Calculated properties

TmBO3 in C2/c, temperature: 300
functional: DFT (r2SCAN)
phonon thermal conductivity along the c axis at 300 K from r2SCAN Boltzmann transport calculations: 5.95 W/(m K)

Li2Ca3O4 in R-3m, temperature: 300, grain: 20
functional: DFT (r2SCAN)
phonon thermal conductivity along the c axis at 300 K from r2SCAN Boltzmann transport calculations: 9.45 W/(m K)

cubic RhBiTe in P213, temperature: 300
functional: r2SCAN+rVV10
phonon thermal conductivity along the c axis at 300 K from r2SCAN Boltzmann transport calculations: 10.98 W/(m K)

rhombohedral GaBeBO4 in R3, temperature: 300
functional: DFT (r2SCAN)
phonon thermal conductivity along the c axis at 300 K from r2SCAN Boltzmann transport calculations: 27.92 W/(m K)
r2SCAN lattice thermal conductivity to linear CTE ratio κL/α at 300 K: 8.74 MW/m

orthorhombic NbCuCs2Te4 in Fddd, temperature: 300
functional: DFT (r2SCAN)
phonon thermal conductivity along the c axis at 300 K from r2SCAN Boltzmann transport calculations: 0.17 W/(m K)

monoclinic Si13As9 in P2/m, temperature: 300
functional: DFT (r2SCAN)
phonon thermal conductivity along the c axis at 300 K from r2SCAN Boltzmann transport calculations: 17.75 W/(m K)

trigonal SnCu2RaTe4 in P3121, temperature: 300
functional: r2SCAN+rVV10
phonon thermal conductivity along the c axis at 300 K from r2SCAN Boltzmann transport calculations: 0.82 W/(m K)

chalcopyrite BeCN2 in I-42d, temperature: 300
functional: DFT (r2SCAN)
phonon thermal conductivity along the c axis at 300 K from r2SCAN Boltzmann transport calculations: 439.06 W/(m K)

CsSnBi in Pnma, temperature: 300
functional: DFT (r2SCAN)
phonon thermal conductivity along the c axis at 300 K from r2SCAN Boltzmann transport calculations: 0.14 W/(m K)

rhombohedral Sn9Cd7Ba6K2Ge30 in R3, temperature: 300
functional: r2SCAN+rVV10
phonon thermal conductivity along the c axis at 300 K from r2SCAN Boltzmann transport calculations: 0.52 W/(m K)

BeGa2O4 in I-42d, temperature: 300
functional: DFT (r2SCAN)
phonon thermal conductivity along the c axis at 300 K from r2SCAN Boltzmann transport calculations: 25.59 W/(m K)
r2SCAN lattice thermal conductivity to linear CTE ratio κL/α at 300 K: 9.36 MW/m

tetragonal Cd5OS4 in I-4, temperature: 300
functional: DFT (r2SCAN)
phonon thermal conductivity along the c axis at 300 K from r2SCAN Boltzmann transport calculations: 5.52 W/(m K)